DFT results

[G0W0@HSE06] NaClF₂ (R3̄m, No. 166): least direct gap by G0W0 from HSE06 = 7.54 eV, excess of the least direct gap over the band gap by G0W0 from HSE06 = 0.10 eV
[G0W0@HSE06] W₃RhScO₁₂ (R3̄, No. 148), start: HSE06: least direct gap by G0W0 from HSE06 = 4.76 eV, excess of the least direct gap over the band gap by G0W0 from HSE06 = 0.00 eV